Task: estimate the DFT-r2SCAN result for BeZnSn2As4 (I-4).
Answer: M$_{tot}$ 0.00 μB per formula unit

Q: What does HSE06+D3(BJ) give for C$_4$H$_{10}$Br$_2$CuN$_{10}$ (No. 2)?
A: The net moment is 1.00 μB/formula unit.

Q: What does r2SCAN+rVV10 give for SbSeI (No. 156)?
A: The total magnetic moment is 0.00 μB/formula unit.

Q: What does r2SCAN+rVV10 give for Sr$_2$ZnSbP (No. 187)?
A: The net moment per formula unit is 0.00 μB.

Q: What does DFT-r2SCAN give for the indium tungsten nitride In$_2$WN$_4$ (No. 62)?
A: The net moment is 0.00 μB/formula unit.

Task: estimate the DFT-PBEsol result for the lanthanum gallium nickel oxide La$_2$GaNiO$_6$ (No. 148) (remark: another spin order may be lower).
Answer: total magnetic moment per formula unit 1.0 μB

Q: What does r2SCAN+rVV10 give for Ge$_2$Te$_2$Se (No. 36)?
A: The total magnetic moment is 0.00 μB/formula unit.

Q: What does DFT-r2SCAN give for LaMn2O6 (P-31m)?
A: The net moment m per formula unit is 5.00 μB.

Q: What does DFT-HSE06 give for Cs$_2$N$_5$(N$_3$) (No. 44)?
A: The total magnetic moment is 0.00 μB per formula unit.

Task: estimate the DFT-r2SCAN result for the Fe-Co compound FeCo$_7$ (No. 69).
Answer: net moment 15.54 μB/formula unit

Q: What does DFT-r2SCAN give for Cs$_4$GeSi$_2$Te$_6$ (No. 1)?
A: The net moment m per formula unit is 0.00 μB.

Task: estimate the DFT-r2SCAN result for TmCo6Si4 (P-6m2) (remark: 4f moments left out; the magnetic order is undecided).
Answer: magnetic moment 0.00 μB/formula unit

Task: estimate the revPBE result for the vanadium oxide VO$_2$ (No. 141) (remark: another spin order may be lower).
Answer: magnetic moment per formula unit 1.00 μB

Q: What does r2SCAN+U give for the barium titanium technetium oxide Ba$_3$Ti$_2$Tc$_2$O$_{11}$ (No. 10)?
A: The total magnetic moment is 0.00 μB/formula unit.

Q: What does DFT-r2SCAN give for TbNbO4 (P2/c) (remark: 4f moments left out)?
A: The magnetic moment per formula unit is 0.00 μB.

Q: What does r2SCAN+rVV10 give for Sr3I4 (P63/mmc)?
A: The net moment is 0.00 μB/formula unit.

Q: What does DFT-r2SCAN give for the iron vanadium selenide FeV$_2$Se$_4$ (No. 12)?
A: The net magnetic moment is 0.00 μB per formula unit.

Q: What does optB88-vdW give for the bismuth ruthenium iron oxide Bi$_2$RuFeO$_6$ (No. 123) (remark: another spin order may be lower)?
A: The total magnetic moment is 5.41 μB per formula unit.

Q: What does DFT (LDA) give for AgFe$_2$SbTe$_4$ (No. 39)?
A: The net moment is 0.24 μB/formula unit.

Q: What does r2SCAN+rVV10 give for the potassium hafnium tin sulfide K$_4$Hf$_3$Sn$_2$S$_{10}$ (No. 2)?
A: The net magnetic moment is 0.00 μB per formula unit.

Task: estimate the DFT-PBE result for orthorhombic Ca$_2$Sn.
Answer: magnetic moment 0.00 μB/formula unit

Task: estimate the r2SCANh result for AuGa$_{15}$As$_{15}$I (No. 6).
Answer: M$_{tot}$ 0.00 μB per formula unit

Q: What does PBE0 give for SrSi$_4$O$_9$ (No. 4)?
A: The total spin moment per formula unit is 0.00 μB.

Task: estimate the DFT-r2SCAN result for the Th-Co compound Th$_2$Co$_3$ (No. 64).
Answer: magnetic moment 0.00 μB/formula unit

Task: estimate the r2SCAN+rVV10 result for RbCuRuCl6 (C2).
Answer: net moment m per formula unit 2.00 μB

Task: estimate the r2SCAN+rVV10 result for Ga$_2$Al$_2$SbAs$_3$ (No. 42).
Answer: magnetic moment 0.00 μB per formula unit

Task: estimate the DFT-r2SCAN result for Ge$_2$SiO$_6$ (No. 72).
Answer: total spin moment per formula unit 0.00 μB

Task: estimate the DFT-r2SCAN result for the sodium calcium copper silicide NaCaCuSi (No. 31).
Answer: magnetic moment 0.00 μB per formula unit

Task: estimate the DFT-r2SCAN result for the Zr-Mn-Be compound Zr$_2$Mn$_3$Be$_{14}$ (No. 166).
Answer: total spin moment per formula unit 0.00 μB

Task: estimate the r2SCAN+rVV10 result for the mercury beryllium telluride HgBe$_2$Te$_3$ (No. 9).
Answer: net moment 0.00 μB/formula unit

Task: estimate the DFT-r2SCAN result for LaB$_2$C (No. 166).
Answer: total spin moment 0.00 μB per formula unit

Task: estimate the DFT-r2SCAN result for NaScHfSe4 (P21/m).
Answer: net moment m per formula unit 0.00 μB